First-principles data

| Crystal | Symmetry | Functional | Result |
|---|---|---|---|
| Gd-Mg-Ni compound Gd<sub>2</sub>Mg<sub>3</sub>Ni<sub>2</sub> | Cmmm | PBEsol | current-weighted MFP at room temperature 7.5 nm; magnitude of the current spin polarization 0.0 % |
| Ni-Pt compound Ni<sub>2</sub>Pt | Cmcm | PBEsol | current-weighted MFP at room temperature 43 nm; current spin polarization (majority spin positive) 68 % |
| Mn-Pd-Pt compound MnPd<sub>2</sub>Pt<sub>5</sub> | I4/mmm | PBEsol | current-weighted MFP at room temperature 10 nm; current spin polarization (majority spin positive) 29 % |
| iron cobalt germanide (Fe<sub>6</sub>CoGe) | P4/mmm | PBEsol | current-weighted MFP at room temperature 14 nm; current spin polarization (majority spin positive) 82 % |
| Sc-Mn-Al compound ScMn<sub>2</sub>Al<sub>5</sub> | I4/mmm | PBEsol | current-weighted MFP at room temperature 12 nm; magnitude of the current spin polarization 0.0 % |